Computed values

r²SCAN shifted to the HSE06 gap run on RuCd₂F₈ (space group C2/m) finished: refractive index at long wavelengths = 1.63, electronic permittivity = 2.66, refractive index at 589 nm = 1.66, birefringence at long wavelengths = 0.046, birefringence at 589 nm = 0.052, onset of direct absorption at 1 per μm = 2.60 eV
HSE run on LiS₂ (space group P2₁/c) finished: computed least direct gap = 2.73 eV, computed band gap with spin-orbit coupling = 2.73 eV
r²SCAN+rVV10 run on NaTmMgCl6 (space group P-31c) finished: mean Bader basin volume (Na) = 9.4 Å³, mean Bader basin volume (Tm) = 13.7 Å³, mean Bader basin volume (Mg) = 5.5 Å³, mean Bader basin volume (Cl) = 32.1 Å³
r²SCAN+rVV10 run on rosiaite-type PbSb₂O₆(101̄2)/tetragonal ZnGa₂S₄(100) finished: work of separation = 0.779 J/m², shortest distance across = 1.88 Å, interface dipole = -0.693 eV
r²SCAN with HSE06 band edges run on ordered In₀.₂₅Al₀.₇₅P (space group P4̄3m), oxygen-for-phosphorus substitution (remark: further charges may be stable) finished: zero phonon line (hole capture at charge -1) = 1.40 eV, relaxation energy (hole capture at charge -1) = 0.59 eV, mean phonon energy (hole capture at charge -1) = 28 meV, lower bound on the Huang Rhys factor (hole capture at charge -1) = 20.9, classical barrier to nonradiative capture (hole capture at charge -1) = 0.27 eV, emission peak if radiative (hole capture at charge -1) = 0.81 eV
GGA-PBEsol run on Sc₄Y₂SiS₅ (space group C2/m) finished: volume = 18.8 Å³/atom
rVV10 run on SnNbS₂Se₂ (space group P3̄m1) finished: lowest optical phonon at the zone centre (negative if imaginary) = 30.35 cm⁻¹
r²SCAN + spin-orbit coupling run on V4Mn3Ga (space group Pmmm) finished: spin magnetisation = 0.11 T
GGA-PBEsol run on GaNaGeSe₄ (space group I4̄), with the lattice vectors of AgGaGeSe₄ finished: shear modulus (Hill average) = 9.16 GPa, Young's modulus (Hill average) = 25.33 GPa, elastic constant C11 = 42.51 GPa, elastic constant C12 = 26.69 GPa, elastic constant C13 = 36.11 GPa
r²SCAN run on Ga₁₂PdMg₃ (space group P4/mmm) finished: states at the Fermi level per eV per atom of its element (Pd 4d) = 0.29, states at the Fermi level per eV per atom of its element (Ga 4s) = 0.14, states at the Fermi level per eV per atom of its element (Ga 4p) = 0.30
r²SCAN run on ordered InAs₀.₈Sb₀.₂ (space group I4̄m2) finished: lowest optical phonon at the zone centre (negative if imaginary) = 37.96 cm⁻¹, mean lattice thermal conductivity at 300 K = 12.92 W/(m K), lattice thermal conductivity across the c axis at 300 K = 14.58 W/(m K), mean lattice thermal conductivity at 300 K with a single isotope of each element = 12.95 W/(m K)
r²SCAN run on Rh₆ZrSc (space group P6₃/mmc) finished: mean Bader basin volume (Sc) = 9.3 Å³, mean Bader basin volume (Zr) = 11.8 Å³, mean Bader basin volume (Rh) = 16.5 Å³
r²SCAN run on Ca₂SrBaP₂O (space group I4mm) finished: elastic constant C13 = 26.56 GPa, elastic constant C33 = 95.92 GPa, elastic constant C44 = 31.21 GPa, Poisson's ratio (Hill average) = 0.218, longitudinal speed of sound in a polycrystal = 5.437 km/s, transverse speed of sound in a polycrystal = 3.265 km/s
HSE06 + spin-orbit coupling run on HgAs₂ (space group P3̄m1) finished: undoped conductivity over relaxation time (a, 300 K) = 0.017 ×10¹⁸ per Ω m s, undoped conductivity over relaxation time (a, 600 K) = 0.60 ×10¹⁸ per Ω m s, undoped conductivity over relaxation time (a, 900 K) = 2.5 ×10¹⁸ per Ω m s, undoped conductivity over relaxation time (c, 300 K) = 0.036 ×10¹⁸ per Ω m s, undoped conductivity over relaxation time (c, 600 K) = 1.2 ×10¹⁸ per Ω m s, undoped conductivity over relaxation time (c, 900 K) = 4.8 ×10¹⁸ per Ω m s
r²SCAN run on Ir₂WTi₃ (space group P4/mmm) finished: states at the Fermi level = 0.59 per eV per atom
r²SCAN+U run on Cu₂AgRb₂F₇ (space group I4/mmm) finished: field gradient Vzz (Rb) = -0.77 ×10²¹ V/m², field gradient's asymmetry (Rb) = 0.00, quadrupole coupling size (Rb) = 2.49 MHz, highest NQR line (Rb) = 1.24 MHz, field gradient Vzz (Ag) = 0.40 ×10²¹ V/m², field gradient's asymmetry (Ag) = 0.00